hexagonal Hg3MoTe2 (space group P-6m2) | r2SCAN | magnetic moment: 0.00 μB per formula unit
hexagonal K2UF6 (space group P-62m) | r2SCAN | magnetic moment: 0.00 μB per formula unit
monoclinic LiLa8Zn7C8 (space group Cm) | r2SCAN | magnetic moment: 0.00 μB per formula unit
Rh2FeSi (space group P4/mmm) | r2SCAN | magnetic moment: 3.77 μB per formula unit
tetragonal Li2HgSiTe4 (space group I-4) | r2SCAN | magnetic moment: 0.00 μB per formula unit
cubic DyAuPb (space group F-43m) | r2SCAN (remark: another spin order may be lower) | magnetic moment: 4.84 μB per formula unit
orthorhombic Cu5Ti5Ta4NbO25 (space group Pnma) | r2SCAN | magnetic moment: 0.00 μB per formula unit
ilmenite-type NiTiO3 | r2SCAN (remark: other calculations of this phase find no net moment) | magnetic moment: 2.0 μB per formula unit
MnUO4 (space group Imma) | r2SCAN+rVV10 | magnetic moment: 5.00 μB per formula unit
TaGeSi (space group P3212) | r2SCAN | magnetic moment: 0.00 μB per formula unit
orthorhombic Sr2CuFe2O5 (space group Immm) | PBE+U | magnetic moment: 0.00 μB per formula unit
tetragonal LuOI (space group P4/nmm) | optB86b-vdW | magnetic moment: 0.00 μB per formula unit